{"compound": "CdBaNaSb", "space_group": "F-43m", "method": "DFT (LDA)", "unit cell volume [Å³]": 480.1, "number of formula units Z": 4}
{"compound": "ordered MgZr0.5Hf0.5S3", "space_group": "R3", "method": "DFT-PBE", "unit-cell volume (hexagonal axes, 30 atoms) [Å³]": 636.5, "volume per atom [Å³]": 21.22}
{"compound": "ordered CdSe0.5Te0.5", "space_group": "P3m1", "method": "DFT (LDA)", "volume of the conventional unit cell (4 atoms) [Å³]": 118.9}
{"compound": "Tl2SnCd2Te4", "space_group": "C2/m", "method": "HISS+SOC", "cell volume [Å³]": 606.4, "number of atoms in the cell": 18}
{"compound": "ZnInScSe3", "space_group": "P2_1/m", "method": "DFT (r2SCAN)", "volume of the unit cell (12 atoms) [Å³]": 311.0}
{"compound": "Co7Cu", "space_group": "P4/mmm", "method": "DFT-PBE", "volume of the conventional unit cell (8 atoms) [Å³]": 88.82}
{"compound": "YAg3Cl6", "space_group": "R-3", "method": "DFT (r2SCAN)", "conventional cell volume (hexagonal axes) [Å³]": 754.2, "number of atoms in the cell": 30}
{"compound": "InAlSc8Se2S4", "space_group": "C2/m", "method": "PET-OMAD-S (machine-learned potential)", "unit cell volume [Å³]": 609.2, "number of formula units Z": 2}
{"compound": "TaOIBr", "space_group": "C2/m", "method": "r²SCAN+rVV10", "unit cell volume [Å³]": 391.7, "number of atoms in the cell": 16}
{"compound": "RbTl2BSe3", "space_group": "P21/c", "method": "r²SCAN+rVV10", "unit cell volume [Å³]": 801.1, "number of atoms in the cell": 28}
{"compound": "Hf2TeSe6", "space_group": "P-31m", "method": "BEEF-vdW", "unit cell volume (Z = 1) [Å³]": 261.2}
{"compound": "InCuSrSe3", "space_group": "P2_1/m", "method": "DFT-PBEsol", "unit-cell volume [Å³]": 287.2, "number of formula units Z": 2, "volume per atom [Å³]": 23.94}
{"compound": "Bi3S3Te2", "space_group": "I4/mmm", "method": "HSE06+D3(BJ)", "unit cell volume (32 atoms) [Å³]": 805.7}
{"compound": "ReTeS", "space_group": "F-43m", "method": "r²SCAN+rVV10", "conventional cell volume (48 atoms) [Å³]": 1024, "volume per atom [Å³]": 21.33}
{"compound": "NiCu3Mo2Ti6", "space_group": "I4mm", "method": "PET-OMat-S (machine-learned potential)", "volume of the conventional unit cell (Z = 2) [Å³]": 356.7, "volume per atom [Å³]": 14.86}
{"compound": "stannite Cu2HgSnSe4", "space_group": "I-42m", "method": "DFT (LDA)", "unit cell volume (Z = 2) [Å³]": 377.6}
{"compound": "SnS3", "space_group": "P4/nmm", "method": "DFT-PBEsol", "cell volume (Z = 2) [Å³]": 163.3}
{"compound": "SnZrMg2N4", "space_group": "P2/m", "method": "DFT-PBEsol", "unit cell volume [Å³]": 90.30, "number of formula units Z": 1}
{"compound": "NaLiIn2Te4", "space_group": "I-4", "method": "r²SCAN+rVV10", "unit cell volume [Å³]": 565.1, "number of formula units Z": 2}
{"compound": "Si3Ge2Sn", "space_group": "P3m1", "method": "MACE-MPA-0 (machine-learned potential)", "unit cell volume [Å³]": 141.2, "number of formula units Z": 1}
{"compound": "Mg9Y2Ba", "space_group": "R-3m", "method": "DFT (r2SCAN)", "volume of the conventional unit cell (hexagonal axes, Z = 3) [Å³]": 990.4}
{"compound": "In3GaO6", "space_group": "Cm", "method": "DFT-PBE", "cell volume [Å³]": 265.4, "number of formula units Z": 2, "volume per atom [Å³]": 13.27}
{"compound": "AlGa2P2Sb", "space_group": "I-4m2", "method": "DFT (r2SCAN)", "unit cell volume (Z = 2) [Å³]": 275.3}
{"compound": "cubic molybdenum monocarbide", "method": "DFT-PBE", "conventional cell volume [Å³]": 83.19, "number of atoms in the cell": 8}
{"compound": "Al2CdTe2Se2", "space_group": "C2", "method": "PET-OMat-S (machine-learned potential)", "unit cell volume [Å³]": 424.2, "number of formula units Z": 2, "volume per atom [Å³]": 30.30}
{"compound": "GaTa4Ge", "space_group": "I422", "method": "DFT-PBEsol", "cell volume V [Å³]": 197.8, "number of formula units Z": 2}
{"compound": "K2Be2PAs", "space_group": "P-6m2", "method": "rSCAN", "volume of the unit cell [Å³]": 129.9, "number of formula units Z": 1}
{"compound": "barium disulfide", "space_group": "C2/c", "method": "DFT (r2SCAN)", "cell volume V (12 atoms) [Å³]": 357.6}
{"compound": "Pd5NiV2", "space_group": "I4/mmm", "method": "vdW-DF2", "unit cell volume [Å³]": 249.0, "number of atoms in the cell": 16}
{"compound": "NiFeRuSi6", "space_group": "Imm2", "method": "DFT-PBEsol", "unit cell volume (18 atoms) [Å³]": 239.8}
{"compound": "MgSnS2", "space_group": "P4mm", "method": "rev-vdW-DF2", "unit-cell volume [Å³]": 97.65, "number of formula units Z": 1}
{"compound": "BiHf2N", "space_group": "P6_3/mmc", "method": "MS1", "volume of the unit cell (Z = 2) [Å³]": 138.3}